Simulation summary

Compound  Symmetry  System  Method  Result
HoPS4 (holmium thiophosphate)  No. 142  -  r2SCAN  compression modulus 46 GPa
BaCuCo2F8  No. 2  -  r2SCAN+U  C44 23.5 GPa; C55 22.0 GPa; C66 26.4 GPa; C14 4.9 GPa; C15 -7.0 GPa; C16 2.2 GPa
Cu2InGaSe3S  No. 1  -  r2SCAN  lowest q = 0 optical phonon frequency ν_opt (minus sign if imaginary) 62.39 cm⁻¹
SiSO  No. 24  -  PET-OMAD-S (machine-learned potential)  V/N 18.3 Å3/atom
Cs2Hg3Ge2S8  No. 2  -  r2SCAN+rVV10  C24 -4.2 GPa; C25 -0.9 GPa; C26 -4.4 GPa; C34 6.1 GPa; C35 0.6 GPa; C36 1.0 GPa
ZrSiO4 (zirconium(IV) silicate)  No. 141  Y-Al pair (Y_Zr–Al_Si)  r2SCAN  pair binding energy for Al_Si^0 + Y_Zr^-1 → (Al_Si–Y_Zr)^-1 (isolated defects minus complex) -0.08 eV; pair binding energy for Al_Si^-1 + Y_Zr^-1 → (Al_Si–Y_Zr)^-2 (isolated defects minus complex) -0.43 eV
η-Ti4Cu2O  -  H at the O position (H_O), 1 of 4 replaced  r2SCAN  average DOS within approximately ±0.4 eV of the Fermi level 0.658 states/eV per atom; spin polarisation in the vicinity of the Fermi level -10.75 %; net spin magnetic moment per cell 9.749 μB; maximum spin magnetic moment on a single atom 0.516 μB
Y4Pd3Al16  P4/mmm  -  r2SCAN  compression modulus 97 GPa